Calculations on Ca2MnRh3Ge4 (space group P-4m2) with r2SCAN meta-GGA yield a Rh–Ge nearest-neighbor distance of 2.46 Å, a Mn–Ge nearest-neighbor distance of 2.52 Å and a Ca–Ge nearest-neighbor distance of 3.18 Å.

With r2SCAN meta-GGA, we obtain for Y12Pd6Bi (space group Im-3) an Y–Pd nearest-neighbor distance of 2.68 Å and an Y–Bi nearest-neighbor distance of 3.55 Å.

With r2SCAN+rVV10, we obtain for C20H13Br2P (space group P-1) a C–H nearest-neighbor distance of 1.08 Å, a NN C–C separation of 1.35 Å, a C–P nearest-neighbor distance of 1.81 Å and a C–Br nearest-neighbor distance of 1.90 Å.

Calculations on YGa2Bi (space group P4/mmm) with r2SCAN meta-GGA yield a Ga–Bi nearest-neighbor distance of 3.17 Å and an Y–Ga nearest-neighbor distance of 3.17 Å.

With r2SCAN+rVV10, we obtain for RbKFe2P2 (space group P4mm) a Fe–P nearest-neighbor distance of 2.31 Å, a K–P nearest-neighbor distance of 3.26 Å and a Rb–P nearest-neighbor distance of 3.37 Å.

With r2SCAN meta-GGA, we obtain for YZr2Cu4Si4 (space group Immm) a NN Si–Si separation of 2.38 Å, a Cu–Si nearest-neighbor distance of 2.40 Å, a Zr–Si nearest-neighbor distance of 2.83 Å and an Y–Si nearest-neighbor distance of 2.86 Å.

Calculations on Ba2Mg2Zn (space group C2/c) with r2SCAN meta-GGA yield a Mg–Zn nearest-neighbor distance of 2.85 Å and a Ba–Zn nearest-neighbor distance of 3.57 Å.

With r2SCAN meta-GGA, we obtain for KNpF5 (space group C2/c) a Np–F nearest-neighbor distance of 2.11 Å and a K–F nearest-neighbor distance of 2.59 Å.

With r2SCAN meta-GGA, we obtain for SrPb3 (space group Pm-3m) a Sr–Pb nearest-neighbor distance of 3.54 Å.

Calculations on Ti4MoIr5 (space group P4/mmm) with r2SCAN meta-GGA yield a Ti–Ir nearest-neighbor distance of 2.69 Å and a Mo–Ir nearest-neighbor distance of 2.77 Å.

With r2SCAN meta-GGA, we obtain for Tl2U3O8(TeO3)2 (space group P-1) a U–O nearest-neighbor distance of 1.81 Å, a Te–O nearest-neighbor distance of 1.87 Å and a Tl–O nearest-neighbor distance of 2.86 Å.

Calculations on NaLiPuCl5 (space group C2/c) with r2SCAN+U yield a Li–Cl nearest-neighbor distance of 2.35 Å, a Pu–Cl nearest-neighbor distance of 2.71 Å and a Na–Cl nearest-neighbor distance of 2.79 Å.

Calculations on BiCuSnTe3 (space group P21/m) with r2SCAN+rVV10 yield a NN Cu–Cu separation of 2.49 Å, a Cu–Te nearest-neighbor distance of 2.58 Å, a Sn–Te nearest-neighbor distance of 3.02 Å and a Bi–Te nearest-neighbor distance of 3.03 Å.

With r2SCAN meta-GGA, we obtain for La2PdZn4Si3 (space group P-4m2) a Zn–Si nearest-neighbor distance of 2.45 Å, a Pd–Zn nearest-neighbor distance of 2.51 Å and a La–Si nearest-neighbor distance of 3.22 Å.

Calculations on TiVAt6 (space group P-31m) with r2SCAN+rVV10 yield a Ti–At nearest-neighbor distance of 2.86 Å and a V–At nearest-neighbor distance of 2.88 Å.

With r2SCAN+rVV10, we obtain for KAmSe2 (space group R-3m) an Am–Se nearest-neighbor distance of 2.93 Å and a K–Se nearest-neighbor distance of 3.30 Å.